Compound  Symmetry  Method  Result
BaTiO3  P3m1  r2SCAN meta-GGA  volume of the unit cell (5 atoms) 68.95 Å³
LiK2F6  P-62m  r2SCAN meta-GGA  volume of the unit cell 123.9 Å³; number of formula units Z 1; volume per atom 13.76 Å³
HfNbCS  P-6m2  MACE-MPA-0 (machine-learned potential)  volume of the unit cell (8 atoms) 114.9 Å³; volume per atom 14.36 Å³
Mg5SnS4Te2  P3m1  WC  volume of the unit cell 329.4 Å³; number of formula units Z 1
rhombohedral In2O3  -  PET-MAD-S 1.6 (machine-learned potential)  volume of the unit cell (hexagonal axes, Z = 6) 382.1 Å³; volume per atom 12.74 Å³
Au7Ag3  C2/m  PET-MAD-S 1.6 (machine-learned potential)  volume of the unit cell 353.7 Å³; number of atoms in the cell 20
SrHfO3  Cmcm  DFT (PBE)  volume of the unit cell 556.0 Å³; number of formula units Z 8; volume per atom 13.90 Å³
BaSr3Nb2Mo2O12  P4/n  r2SCAN meta-GGA  volume of the unit cell 527.6 Å³; number of formula units Z 2